{"formula": "glassy O66.67Zr33.33", "case": "Gd substitutional on Zr (Gd_Zr), mean over sites", "xc": "HSE", "remark": "this method failed its lab check; a learned potential made the glass", "transition level ε(0/1-) measured from the VBM [eV]": 1.03, "transition level ε(0/1-) measured down from the CBM [eV]": 4.18}
{"formula": "monoclinic Bi4Ti3O12", "case": "interstitial Ti (Ti_i)", "xc": "r²SCAN with HSE06 band edges", "remark": "further charges may be stable", "transition level ε(4+/3+) measured from the VBM [eV]": 2.90, "transition level ε(4+/3+) measured down from the CBM [eV]": 0.93, "transition level ε(3+/2+) measured from the VBM [eV]": 2.93, "transition level ε(3+/2+) measured down from the CBM [eV]": 0.90}
{"formula": "Ba2Ti4O9F2", "sg": "C2/m", "case": "S substitutional on F (S_F)", "xc": "HSE", "remark": "further charges may be stable", "transition level ε(3+/1+) measured from the VBM [eV]": 2.55, "transition level ε(3+/1+) measured down from the CBM [eV]": 1.56, "transition level ε(1+/1-) measured from the VBM [eV]": 2.79, "transition level ε(1+/1-) measured down from the CBM [eV]": 1.33}
{"formula": "SrYF5", "sg": "C2/c", "case": "vacancy on the F sublattice (V_F), site 8f at 0.24 0.46 0.6", "xc": "HSE", "remark": "further charges may be stable", "transition level ε(1+/0) measured from the VBM [eV]": 7.61, "transition level ε(1+/0) measured down from the CBM [eV]": 1.87, "transition level ε(0/1-) measured from the VBM [eV]": 8.33, "transition level ε(0/1-) measured down from the CBM [eV]": 1.16}
{"formula": "K2ZrGe2O7", "sg": "C2/c", "case": "Zr antisite on the Ge site (Zr_Ge)", "xc": "HSE", "transition level ε(1+/0) measured from the VBM [eV]": 0.92, "transition level ε(1+/0) measured down from the CBM [eV]": 5.02, "transition level ε(0/2-) measured from the VBM [eV]": 4.96, "transition level ε(0/2-) measured down from the CBM [eV]": 0.98}
{"formula": "cubic diamond (C)", "case": "substitutional Na (Na_C)", "xc": "DD-RSH-CAM", "transition level ε(1+/0) measured from the VBM [eV]": 1.94, "transition level ε(1+/0) measured down from the CBM [eV]": 3.64, "transition level ε(0/1-) measured from the VBM [eV]": 3.62, "transition level ε(0/1-) measured down from the CBM [eV]": 1.96, "transition level ε(1-/2-) measured from the VBM [eV]": 4.37, "transition level ε(1-/2-) measured down from the CBM [eV]": 1.21}
{"formula": "BiSnBS4", "sg": "P2_1", "case": "Zr substitutional on Bi (Zr_Bi)", "xc": "r²SCAN+rVV10 with HSE06 band edges", "transition level ε(1-/2-) measured from the VBM [eV]": 1.97, "transition level ε(1-/2-) measured down from the CBM [eV]": 0.08, "transition level ε(2-/3-) measured from the VBM [eV]": 2.05, "transition level ε(2-/3-) measured down from the CBM [eV]": 0.00}
{"formula": "Ca2Mg(PO4)2·2H2O", "sg": "P-1", "case": "N on O's site, site 2i at 0.07 0.95 0.28", "xc": "HSE", "transition level ε(1+/0) measured from the VBM [eV]": 1.91, "transition level ε(1+/0) measured down from the CBM [eV]": 5.56, "transition level ε(0/1-) measured from the VBM [eV]": 2.98, "transition level ε(0/1-) measured down from the CBM [eV]": 4.50}